Calculated properties

Crystal  Symmetry  Theory  Bulk modulus by the RPA [GPa]
Ir₂MgYZn₂  Imm2, #44  the RPA on the bulk modulus (on r²SCAN's orbitals)  143